At the SCAN level, Pb₂Rh₂O₇ pyrochlore shows a net magnetic moment of 0.00 μB/formula unit. At the r2SCAN+U level, TlCeSn₂Br₈ in No. 10 shows a net magnetic moment of 1.00 μB/formula unit. According to r2SCAN+rVV10, Au₃NbTe₄ in No. 215 has a net magnetic moment of 0.00 μB/formula unit. According to r²SCAN, SmFeC₂ in No. 38 (remark: 4f moments left out) has a net magnetic moment of 0.00 μB/formula unit. According to r2SCAN+rVV10, Sc₂Te₃ in No. 166 has a net magnetic moment of 0.00 μB/formula unit. According to r2SCAN+rVV10, AlNbIrTe₅ in No. 11 (remark: the magnetic order is undecided) has a net magnetic moment of 0.01 μB/formula unit. According to r²SCAN, half-Heusler YPdBi in F-43m has a net magnetic moment of 0.00 μB/formula unit. According to PBE, Y₂O₃ in No. 167 has a net magnetic moment of 0.00 μB/formula unit. According to r2SCAN+rVV10, Na3SnS3 in R-3 has a net magnetic moment of 0.00 μB/formula unit. According to PBE, Ca₄Fe₃C₅ in No. 12 (remark: another spin order may be lower) has a net magnetic moment of 4.36 μB/formula unit. At the r²SCAN level, UGa2 in P6/mmm (remark: doubtful: the cell's symmetry or starting geometry may have kept it from a lower structure; other calculations of this phase find no net moment) shows a net magnetic moment of 2.83 μB/formula unit. According to r2SCANh, Bi₈SnSi₇O₂₈ in No. 8 has a net magnetic moment of 0.00 μB/formula unit. At the r2SCAN+rVV10 level, La₁₀Sn₄O₃ in No. 139 shows a net magnetic moment of 0.00 μB/formula unit. According to r2SCAN+rVV10, CuZnS₂ in No. 164 has a net magnetic moment of 0.00 μB/formula unit. According to r²SCAN, BaYCuSe₃ in No. 63 has a net magnetic moment of 0.00 μB/formula unit. According to r²SCAN, AcPtAs in No. 198 has a net magnetic moment of 0.00 μB/formula unit. At the r²SCAN level, Co₈IrS₈ in No. 225 shows a net magnetic moment of 0.00 μB/formula unit. At the r²SCAN level, Y2Pt2Al3 in C2/m shows a net magnetic moment of 0.48 μB/formula unit. According to r²SCAN, BaCaTi₂O₆ in No. 225 has a net magnetic moment of 0.00 μB/formula unit. At the HSEsol level, Ba₅Al₁₆S₂₉ in No. 1 shows a net magnetic moment of 0.00 μB/formula unit. At the r²SCAN level, NbZr₂Mo₃N₆ in No. 156 (remark: doubtful; another spin order may be lower) shows a net magnetic moment of 0.81 μB/formula unit. At the r²SCAN level, Mg₂GaPN₄ in No. 31 shows a net magnetic moment of 0.00 μB/formula unit. According to HSE06, MnFe₂PdNi₂ in No. 123 (remark: another spin order may be lower) has a net magnetic moment of 12.34 μB/formula unit. At the r²SCAN level, NiPS in No. 4 shows a net magnetic moment of 0.00 μB/formula unit. At the r²SCAN level, Ga₂O₃ in No. 15 shows a net magnetic moment of 0.00 μB/formula unit. At the r2SCAN+D4 level, P₄S₅ in No. 11 shows a net magnetic moment of 0.00 μB/formula unit. At the r²SCAN level, EuAgSeF in No. 129 shows a net magnetic moment of 6.99 μB/formula unit. According to r²SCAN, Mg₂InSbO₆ in No. 146 has a net magnetic moment of 0.00 μB/formula unit. According to r2SCAN+rVV10, Sr₂MgP₂ in No. 36 has a net magnetic moment of 0.00 μB/formula unit. According to PBE, SrZrF₆ in No. 225 has a net magnetic moment of 0.00 μB/formula unit. At the r²SCAN level, NaHgPO₄ in No. 63 shows a net magnetic moment of 0.00 μB/formula unit. At the r²SCAN level, Ca₄HfAs₄ in No. 166 shows a net magnetic moment of 0.00 μB/formula unit.